Q: What does MACE-MPA-0 (machine-learned potential) give for tetragonal FeIn5Ni4 in P4/mmm?
A: The unit-cell volume (10 atoms) is 157.7 Å³.

Q: What does PBEsol give for Ba2SnTiO6 in P4/mmm?
A: The unit-cell volume is 133.8 Å³ and the number of atoms in the cell is 10.

Q: What does PBEsol give for rhombohedral Hf3Ta3VZr2 in R3?
A: The unit-cell volume (hexagonal axes, 27 atoms) is 519.6 Å³ and the volume per atom is 19.24 Å³.

Task: estimate the HSE06 result for rhombohedral Ba2Pt2S in R-3m.
Answer: unit-cell volume (hexagonal axes) 427.5 Å³ and number of atoms in the cell 15

Task: estimate the rev-vdW-DF2 result for orthorhombic AsGeSe in Pnna.
Answer: unit-cell volume 618.3 Å³, number of formula units Z 8 and volume per atom 25.76 Å³

Task: estimate the LDA result for HfO4Zr in Cmmm.
Answer: unit-cell volume 147.7 Å³ and number of atoms in the cell 12

Task: estimate the r²SCAN result for orthorhombic Al3Hf in Fmmm.
Answer: unit-cell volume 538.4 Å³ and number of formula units Z 8

Q: What does CAM-B3LYP+SOC give for tetragonal Cd2O4Si in I-42d?
A: The unit-cell volume (Z = 4) is 388.6 Å³.

Q: What does MACE-MPA-0 (machine-learned potential) give for L21 GeNi2Zn?
A: The unit-cell volume (16 atoms) is 197.8 Å³.

Task: estimate the HSE06 result for tetragonal CdGe2OS6Sr2 in P-421m.
Answer: unit-cell volume (24 atoms) 586.3 Å³

Q: What does PBE give for Nd2Fe12Ga5 in R-3m?
A: The unit-cell volume (hexagonal axes, 57 atoms) is 822.5 Å³.

Task: estimate the PBE result for karrooite (MgO5Ti2).
Answer: unit-cell volume 372.5 Å³, number of formula units Z 4 and volume per atom 11.64 Å³

Q: What does r²SCAN give for orthorhombic Ba2NbO6Sb in Pmmn?
A: The unit-cell volume (Z = 2) is 324.4 Å³.

Task: estimate the PBE+D3(BJ) result for InZnAs in F-43m.
Answer: unit-cell volume 282.3 Å³ and number of atoms in the cell 12

Q: What does vdW-DF-C09 give for LiNbRhTl in F-43m?
A: The unit-cell volume is 256.1 Å³ and the number of formula units Z is 4.

Task: estimate the PBE0 result for Mo2Zr Laves phase.
Answer: unit-cell volume 432.7 Å³, number of formula units Z 8 and volume per atom 18.03 Å³

Task: estimate the PBEsol result for cubic AgPt2Sn in Fm-3m.
Answer: unit-cell volume (Z = 4) 265.9 Å³

Task: estimate the SCAN result for monoclinic CrO4Sr in P21/c.
Answer: unit-cell volume 338.4 Å³ and number of formula units Z 4

Q: What does r2SCAN+U give for Li3Cr2TiO6 in P-1?
A: The unit-cell volume is 107.5 Å³, the number of atoms in the cell is 12 and the volume per atom is 8.960 Å³.

Q: What does PET-MAD-S 1.6 (machine-learned potential) give for cubic PbTe in Fm-3m?
A: The unit-cell volume is 281.2 Å³ and the number of atoms in the cell is 8.

Q: What does r²SCAN give for tetragonal Ir4La2NiSn3 in P-4m2?
A: The unit-cell volume is 208.5 Å³ and the number of formula units Z is 1.

Task: estimate the r2SCAN+rVV10 result for tetragonal BiBrCaO2 in I4mm.
Answer: unit-cell volume 193.0 Å³ and number of atoms in the cell 10

Q: What does r²SCAN give for trigonal O6Rb4Sr in P3?
A: The unit-cell volume is 207.5 Å³ and the number of formula units Z is 1.

Q: What does r²SCAN give for hexagonal AlCMn2 in P63/mmc?
A: The unit-cell volume (8 atoms) is 90.32 Å³.

Task: estimate the r²SCAN result for perovskite CdCsF3.
Answer: unit-cell volume (Z = 1) 89.65 Å³

Task: estimate the r²SCAN result for orthorhombic C2CoLa in Amm2.
Answer: unit-cell volume 108.9 Å³, number of formula units Z 2 and volume per atom 13.61 Å³

Q: What does PBEsol give for hexagonal LiO in P-6m2?
A: The unit-cell volume is 32.79 Å³ and the number of atoms in the cell is 4.

Q: What does r²SCAN give for orthorhombic PbTaW2 in Ama2?
A: The unit-cell volume is 284.7 Å³, the number of atoms in the cell is 16 and the volume per atom is 17.80 Å³.

Task: estimate the MACE-MPA-0 (machine-learned potential) result for triclinic NbRu2Ta3 in P-1.
Answer: unit-cell volume 199.4 Å³, number of atoms in the cell 12 and volume per atom 16.62 Å³

Q: What does MACE-MPA-0 (machine-learned potential) give for Li2PbGeTe3Se in Cm?
A: The unit-cell volume (Z = 2) is 483.5 Å³ and the volume per atom is 30.22 Å³.

Task: estimate the PET-OMAD-S (machine-learned potential) result for monoclinic GeO7Sc2Si in Cm.
Answer: unit-cell volume (Z = 2) 262.4 Å³

Task: estimate the PBEsol result for orthorhombic Ag2HgPbS2Se2 in Fmm2.
Answer: unit-cell volume (Z = 4) 841.6 Å³ and volume per atom 26.30 Å³